{"compound": "Rb2Ga2As2O7", "space_group": "P-3m1", "method": "r²SCAN shifted to the HSE06 gap", "refractive index at 589 nm (across c)": 1.73, "refractive index at 589 nm (along c)": 1.68}
{"compound": "RbAgPuCl6", "space_group": "P-31c", "method": "r²SCAN+rVV10", "sizes of spin moments (with spin-orbit coupling, Pu) [μB]": 3.68, "net spin moment (with spin-orbit coupling) [μB per formula unit]": 3.84}
{"compound": "AgScSe2", "space_group": "P-3m1", "system": "Ni on Sc's site", "method": "r²SCAN with HSE06 band edges", "emission width at 300 K (hole capture at charge -3) [eV]": 0.30}
{"compound": "Co5Ag3", "space_group": "P3m1", "method": "HSE12", "remark": "doubtful: the run may have ended in a false, metastable or unconverged electronic or spin state", "density of states within about 0.4 eV of the Fermi level [states/eV per atom]": 0.248, "spin polarisation near the Fermi level [%]": -13.39, "largest spin moment on one atom [μB]": 2.378}
{"compound": "β-NaSn", "method": "r²SCAN shifted to the HSE06 gap", "refractive index at long wavelengths": 4.65, "electronic permittivity": 21.7, "refractive index at 589 nm": 3.02, "birefringence at long wavelengths": 0.268, "birefringence at 589 nm": 0.522, "onset of direct absorption at 1 per μm [eV]": 0.98}
{"compound": "IrSbSe4", "space_group": "C2/m", "system": "at T = 600 K", "method": "r²SCAN+rVV10", "lattice thermal conductivity within one 100 nm grain (a) [W/(m K)]": 2.0, "lattice thermal conductivity within one 100 nm grain (b) [W/(m K)]": 8.7, "lattice thermal conductivity within one 100 nm grain (c) [W/(m K)]": 7.4}
{"compound": "AgScCr2O7", "space_group": "C2", "method": "r²SCAN+U", "states at the Fermi level [per eV per atom]": 0.044}
{"compound": "Sr4Ca3CdCo4(PO4)8", "space_group": "P1", "method": "r²SCAN+U", "bulk modulus [GPa]": 86}
{"compound": "LaBiS3", "space_group": "P21/m", "system": "at 600 K", "method": "r²SCAN+rVV10", "median free path (heat carriers) [nm]": 8.3, "median speed (heat carriers) [km/s]": 1.9, "median lifetime (heat carriers) [ps]": 4.2}
{"compound": "Hf2Rh6C", "space_group": "Fm-3m", "method": "r2SCAN meta-GGA", "calculated band gap with spin-orbit coupling [eV]": 0.00}
{"compound": "UNi4Sn", "space_group": "F-43m", "method": "r2SCAN meta-GGA", "reflectance at 589 nm [%]": 57.46, "refractive index at 589 nm": 4.325, "extinction coefficient at 589 nm": 3.509, "refractive index at 193 nm": 1.387, "extinction coefficient at 193 nm": 2.379}
{"compound": "TiAgCo4", "space_group": "F-43m", "method": "PBEsol+DMFT", "largest lasting moment of a d shell in the paramagnet [μB]": 0.600, "largest instantaneous moment of a d shell [μB]": 1.636, "mass enhancement of the quasiparticles": 2.024}
{"compound": "silicon", "system": "Fe at an interstitial site adjacent to substitutional Ga (Fe_{i}–Ga_{Si})", "method": "r2SCAN meta-GGA", "transition level above valence band (+1/0) [eV]": 0.03}
{"compound": "CaCd2Se3", "space_group": "Imm2", "method": "Boltzmann equation in r²SCAN+rVV10", "share of the lattice thermal conductivity that is tunnelling between modes at 300 K by the Boltzmann equation in r2SCAN [%]": 4.65, "ratio of the best direction's lattice thermal conductivity to the worst's at 300 K by the Boltzmann equation in r2SCAN": 1.81, "lattice thermal conductivity in its worst direction at 300 K by the Boltzmann equation in r2SCAN [W/(m K)]": 1.61, "mean width of the phonons, as a share of their frequency, at 300 K by the Boltzmann equation in r2SCAN [%]": 2.86, "mean lattice thermal conductivity at 300 K by the Boltzmann equation in r2SCAN [W/(m K)]": 2.08}
{"compound": "LaCeCu2Ge2", "space_group": "P-3m1", "method": "r2SCAN meta-GGA", "electrons per atom (filled shells, Ce 4f)": 1.2, "band centre from the Fermi level (filled shells, Ce 4f) [eV]": -0.33, "electrons per atom (filled shells, Cu 3d)": 9.7, "band centre from the Fermi level (filled shells, Cu 3d) [eV]": -3.33, "electrons per atom (filled shells, Ge 4s)": 1.4, "band centre from the Fermi level (filled shells, Ge 4s) [eV]": -8.59}
{"compound": "Sr3ZnO4", "space_group": "R-3c", "method": "r2SCAN meta-GGA", "lattice thermal conductivity in its best direction at 300 K by the Boltzmann equation in r2SCAN [W/(m K)]": 3.05}
{"compound": "BaRhAgSb2", "space_group": "P4/nmm", "method": "r²SCAN+rVV10", "calculated band gap with spin-orbit coupling [eV]": 0.00}
{"compound": "La4HfN5", "space_group": "I4", "method": "r2SCAN meta-GGA", "volume [Å³ per atom]": 17.1}
{"compound": "tetragonal yttrium niobate", "system": "vacancy on the O sublattice (VO)", "method": "HSE06 hybrid DFT", "remark": "further charges may be stable", "transition level above valence band (+2/+1) [eV]": 3.27, "transition level below conduction band (+2/+1) [eV]": 2.19, "transition level above valence band (+1/0) [eV]": 4.06, "transition level below conduction band (+1/0) [eV]": 1.40}
{"compound": "Cu8Cd3PdSn4Te8Se8", "space_group": "Imm2", "method": "r²SCAN+rVV10", "volume [Å³ per atom]": 26.4}
{"compound": "Mg2Cu3Si", "space_group": "R-3m", "method": "r2SCAN meta-GGA", "nearest neighbours (Cu–Si) [Å]": 2.42, "nearest neighbours (Mg–Cu) [Å]": 2.82}
{"compound": "Ag4Pb2S2Te3Se", "space_group": "P1", "method": "PET-OMat-S (machine-learned potential)", "formation energy [eV per atom]": -0.10}
{"compound": "NiPdAl", "space_group": "P4/nmm", "method": "r2SCAN meta-GGA", "nearest neighbours (Ni–Al) [Å]": 2.39, "nearest neighbours (Pd–Al) [Å]": 2.50}
{"compound": "Mn3Pd7", "space_group": "C2/m", "system": "(100)-oriented surface, top layer Pd, then Mn", "method": "r2SCAN meta-GGA", "work function [eV]": 4.31}